DFT results

compound, space group, functional, remark, Debye temperature Θ_D from the average sound velocity [K]
WTaAl6, C2/m, DFT (PBEsol), -, 483.8
SrCaAsCl, R3m, DFT (PBEsol), -, 242.2
YAuOS, Cmme, DFT (PBEsol), -, 280.6
Sc6CN2, C2/m, DFT (PBEsol), -, 539.4
Ga2AlB2N5, R3m, DFT (PBEsol), -, 764.6
SnPb2SiO8, Cmmm, r2SCAN meta-GGA, -, 436.9
Sc3GaO, Pmmm, HSE06 hybrid DFT, -, 350.9
BaCaPb, P4/nmm, HISS, -, 173.6
NaLiPdZnO4, P2/m, MACE-MPA-0 (machine-learned potential), -, 411.8
ScBi2O4Cl, P4/mmm, DFT (PBEsol), -, 318.2
WRu6Al5, Cmmm, DFT (PBEsol), -, 502.0
CaAuAs, P-6m2, PET-OMAD-S (machine-learned potential), -, 226.4
ZrAgZn2, Fm-3m, DFT (PBEsol), -, 306.3
RbKHgSb, P63mc, PET-OMAD-S (machine-learned potential), -, 105.2
InGaNAs, Cm, PET-OMat-S (machine-learned potential), -, 314.7
Be3Hg2ZnS6, P3m1, DFT (PBEsol), -, 303.7
Mg4Cd4S4TeSe3, I4/mmm, PET-MAD-S 1.6 (machine-learned potential), -, 319.7
Ag2Al, Cmcm, HSE06 hybrid DFT, -, 200.3
Zn2Ge3O8, C2/m, DFT (PBEsol), -, 437.9
NaLiTlSb, R3m, AM05, doubtful: it relaxed to a cell whose proportions differ from the given one's by over 8%, 120.8